kesterite Ag2ZnSnTe4, temperature: 900, bands: hse06 by Boltzmann transport with scattering in proportion to the density of states (r²SCAN's bands fitted to HSE06's, with spin-orbit coupling) -> undoped Seebeck coefficient at 900 K (scattering rate proportional to the DOS) -351 μV/K